r2SCAN meta-GGA run on Sr₃Ir₂O₉ (R3̄c) finished: electron mass (in the ab plane) = 6.9 m_e, electron mass (along c) = 13 m_e
r2SCAN meta-GGA run on RuIn₃(001) slab (P4₂/mnm), outermost layer a half layer of In, subsurface RuIn, from the bulk band edges finished: surface electron affinity = 4.06 eV